First-principles data

compound  symmetry  theory  remark  result
laitakarite (Bi4Se3)  R-3m, rhombohedral  r2SCAN+rVV10  -  conventional cell volume (hexagonal axes) 645.3 Å³; number of formula units Z 3
Cs5Na4Bi  P4/m, tetragonal  r2SCAN+rVV10  -  unit-cell volume (Z = 1) 623.6 Å³
Mn3Co4Ru2Bi3  Imm2, orthorhombic  r²SCAN  -  unit cell volume 359.8 Å³; number of formula units Z 2
GaSn  Pm-3m, cubic  SevenNet-0 (machine-learned potential)  -  cell volume 47.74 Å³; number of formula units Z 1; volume per atom 23.87 Å³
MgCdNb2S7  C2  PET-OMat-S (machine-learned potential)  -  unit cell volume 571.5 Å³; number of formula units Z 2
La2Ag2O5  C2/m, monoclinic  HSE  -  unit cell volume 273.5 Å³; number of atoms in the cell 18
tin(II) selenide  I4/m, tetragonal  r²SCAN  -  volume of the conventional unit cell (Z = 8) 547.5 Å³
ScZn3  P6_3/mmc, hexagonal  r²SCAN  -  cell volume V (8 atoms) 128.5 Å³
Sr2YMoO6  P2_1/c, monoclinic  r2SCAN+U  -  volume of the unit cell (Z = 2) 278.4 Å³
WMo  P42/mmc  optB88-vdW  -  unit-cell volume 129.4 Å³; number of formula units Z 4; volume per atom 16.18 Å³
Sb4S3Se2Te  P3m1, trigonal  rev-vdW-DF2  -  cell volume V 272.5 Å³; number of atoms in the cell 10
Sn3S4  C2/m, monoclinic  r2SCAN+rVV10  -  unit-cell volume (Z = 2) 338.5 Å³
BaCuSn  P-6m2, hexagonal  OFR2  -  volume of the conventional unit cell (3 atoms) 87.21 Å³
Ge3Si  Pmna  r²SCAN  -  cell volume V 353.4 Å³; number of formula units Z 4
PtCuBe2  Fm-3m, cubic  GGA-PBEsol  -  cell volume V 167.2 Å³; number of atoms in the cell 16; volume per atom 10.45 Å³
Sr3Pb2O7  Cmcm, orthorhombic  SevenNet-0 (machine-learned potential)  -  cell volume V 777.3 Å³; number of atoms in the cell 48
NaLiLu2O4  Cccm, orthorhombic  HSE  -  volume of the unit cell 399.4 Å³; number of formula units Z 4
Ca2AuP  R-3m, rhombohedral  r2SCAN+rVV10  -  conventional cell volume (hexagonal axes, 12 atoms) 313.4 Å³
CoNi7Si4  P-3m1, trigonal  GGA-PBE  -  cell volume V 131.6 Å³; number of formula units Z 1; volume per atom 10.96 Å³
CaCu5-type LaCo5  P6/mmm, hexagonal  r²SCAN  -  conventional cell volume (Z = 1) 88.56 Å³
stannite copper cadmium germanium selenide  -  WC  -  unit cell volume (16 atoms) 364.0 Å³
Hf3Tc2Pd  P4/mmm, tetragonal  r²SCAN  -  unit cell volume 105.0 Å³; number of atoms in the cell 6; volume per atom 17.50 Å³
RuCo3  P-6m2, hexagonal  r²SCAN  doubtful  unit cell volume (4 atoms) 46.34 Å³
SrNiSi  P213  r²SCAN  -  volume of the unit cell 248.3 Å³; number of formula units Z 4
In3P2Sb  Imm2, orthorhombic  PET-MAD-S 1.6 (machine-learned potential)  -  cell volume V (12 atoms) 341.5 Å³
Na2SnGeCl6  R3  r²SCAN  -  cell volume (hexagonal axes) 906.7 Å³; number of atoms in the cell 30
BaAu3Ni2  P6/mmm, hexagonal  r²SCAN  -  volume of the unit cell (Z = 1) 114.5 Å³; volume per atom 19.08 Å³
AgYTe2  P3m1  r2SCAN+rVV10  -  volume of the unit cell (4 atoms) 125.3 Å³; volume per atom 31.32 Å³
TaZr2NbN4  P-6m2  r²SCAN  -  volume of the conventional unit cell 90.12 Å³; number of formula units Z 1; volume per atom 11.26 Å³
BaInTaO5  C2/c, monoclinic  r²SCAN  -  unit cell volume 501.5 Å³; number of atoms in the cell 32
Mo2RhAl5  P4/mmm, tetragonal  GGA-PBEsol  -  unit cell volume 117.8 Å³; number of formula units Z 1; volume per atom 14.72 Å³
CeAl4  I4/mmm, tetragonal  GGA-PBEsol  -  unit cell volume (Z = 2) 198.4 Å³; volume per atom 19.84 Å³